According to r2SCAN+rVV10, a (0 0 1) slab of triclinic LiCa₂Cl₅ (P1̄, triclinic) has a surface IP of 8.19 eV.

According to SCAN+rVV10, a (112̄0) slab of rhombohedral Sr₂ScBiO₆ (R3̄, rhombohedral) (11.6 Å film) has a surface IP of 6.23 eV.

At the r²SCAN level, the (110) surface of Ba4P2O (Cmce) (13.0 Å film) shows a surface IP of 2.42 eV.

According to r2SCAN+rVV10, the (110) surface of MgCd3Se4 (P-43m) (ending in Cd2Se2 over MgCdSe2, from the bulk band edges) has a surface IP of 6.25 eV.

According to HSE, a (1 0 1) slab of tetragonal BaSrTi₂O₆ (P4/mmm, tetragonal) (half a plane of SrO termination above TiO₂, from the bulk band edges) has a surface IP of 6.17 eV.

At the r2SCAN+rVV10 level, a (0 1 0) slab of orthorhombic Ca₂ScGaTe₅ (Cmc2₁, orthorhombic) (ScTe termination above Te, from the bulk band edges) shows a surface IP of 5.26 eV.

At the HSE level, a (112̄0) slab of wurtzite BeTe (BeTe termination above BeTe, from the bulk band edges) shows a surface IP of 5.51 eV.

At the r²SCAN level, a (0 1 3) slab of kukharenkoite-(La) (Ba₂La(CO₃)₃F) (F termination above 4 O, from the bulk band edges) shows a surface IP of 6.28 eV.

According to HSE, the (010) surface of Sr6Pt(CN2)2N3 (P21212) (ending in N over C, N and Sr, from the bulk band edges) has a surface IP of 3.30 eV.

According to HSE, a (101̄1) slab of hexagonal Na₂O₂ (P6̄2m, hexagonal) (half a plane of Na termination above Na and O, from the bulk band edges) has a surface IP of 3.75 eV.

According to GGA-PBEsol, a (0 0 1) slab of orthorhombic AgNO₃ (P2₁2₁2, orthorhombic) (15.3 Å film) has a surface IP of 6.33 eV.

At the r²SCAN level, a (1 0 0) slab of tetragonal TaVO₅ (P4/n, tetragonal) (O termination above O and TaVO, from the bulk band edges) shows a surface IP of 8.09 eV.

According to r²SCAN, the (100) surface of BiInO3 (Pna21) (ending in O over O and Bi, from the bulk band edges) has a surface IP of 6.39 eV.

According to HSE12, a (101̄0) surface slab of Na₃Ba₃AsSb₂ (about 7 Å thick (on the ordered crystal's own axes), with Sr for the outermost Ba) has an IP of 3.55 eV.

According to GAM, a (0 1 0) slab of orthorhombic SnGeSi (Imma, orthorhombic) (4.2 Å film, hydrogen-capped) has a surface IP of 4.05 eV.

At the r2SCAN+rVV10 level, a (0 0 1) slab of orthorhombic InSbSe₃ (Pnma, orthorhombic) shows a surface IP of 5.76 eV.